Calculated properties

Compound, Symmetry, System, Functional, "Electron-phonon coupling λ in r2SCAN, with any correction for spin-orbit coupling"
KNi2Ga9, P-62m, spin-orbit: if heavy, linear response in r²SCAN, 0.52